Calculated properties

formula & symmetry & case & theory & remark & result \\
\hline
Sc4O4Se3 & Amm2 & - & r²SCAN shifted to the HSE06 gap & - & n$_{∞}$ 3.23; clamped-ion dielectric permittivity ε(∞) 10.4; Δn (long-wavelength limit) 1.819; birefringence Δn at 589 nm 4.873; photon energy at which the direct absorption coefficient reaches 1 μm⁻¹ 1.90 eV; computed energy difference ΔE (absorption onset minus band gap) 0.56 eV \\
Rb4ScPa3Te8 & R-3m & - & r²SCAN+rVV10 & - & energy above the ground-state hull 11 meV/atom; crystal binding energy relative to isolated atoms 4.23 eV/atom; crystal density 6.01 g/cm³; formation enthalpy with spin-orbit coupling -1.212 eV/atom \\
PtAlCrO6 & P42nm & at 600 K & DFT (r2SCAN) & metallic, and in good metals electrons carry most of the heat; the lattice part leaves out scattering by electrons, so may be too high & lattice thermal conductivity (k$_{L}$) 13 W m-1 K-1; phonon thermal conductivity of the isotopically pure crystal 13 W m-1 K-1; phonon thermal conductivity for a grain size of 100 nm 7.8 W m-1 K-1; lattice thermal diffusivity (D$_{lat}$) 3.3 mm²/s; C$_{V}$/V 3.86 MJ/(m³ K); heat-capacity-weighted relative anharmonic linewidth (% of phonon frequency) 1.7 \\
NbVMn & Amm2 & - & DFT (r2SCAN) & - & bulk elastic modulus 151 GPa \\